Al4GaAs5 (Cm) was studied in GFN1-xTB (tight binding), where its conventional cell volume equals 442.8 Å³, its number of formula units Z equals 2 and its volume per atom equals 22.14 Å³.
GaCu3Ti2 (Cmmm) was studied in BEEF-vdW, where its cell volume equals 174.2 Å³, its number of formula units Z equals 2 and its volume per atom equals 14.51 Å³.
Ag4Au3Mg2 (C2/m) was studied in PBEsol, where its cell volume V (Z = 2) equals 303.6 Å³ and its volume per atom equals 16.87 Å³.
Within LDA, InB2N2P (P3m1) is found to have a volume of the conventional unit cell (6 atoms) of 64.13 Å³.
LaNiInGa (Cmmm) was studied in MACE-MPA-0 (machine-learned potential), where its unit cell volume (Z = 4) equals 355.2 Å³ and its volume per atom equals 22.20 Å³.
Within r2SCAN, YZn2Al6P8 (R-3m) is found to have a cell volume V (hexagonal axes) of 1047 Å³ and a number of atoms in the cell of 51.
MgAl2Si2 (P42/nmc) was studied in r2SCAN, where its cell volume equals 854.4 Å³ and its number of formula units Z equals 8.
MgHgCd2Se4 (Pmm2) was studied in MS-B86bl, where its unit cell volume equals 231.8 Å³, its number of formula units Z equals 1 and its volume per atom equals 28.97 Å³.
Within r2SCAN+rVV10, In3Se4S (Cm) is found to have a unit cell volume (Z = 2) of 413.6 Å³ and a volume per atom of 25.85 Å³.
Within r2SCAN+rVV10, Fr5ClF4 (C2/m) is found to have a conventional cell volume of 620.0 Å³ and a number of formula units Z of 2.
Within r2SCAN+rVV10, ReRuCl7 (C2) is found to have a volume of the conventional unit cell of 930.6 Å³ and a number of atoms in the cell of 36.
Within r2SCAN, OsRuReB6 (Pmn2_1) is found to have a volume of the conventional unit cell of 163.4 Å³ and a number of atoms in the cell of 18.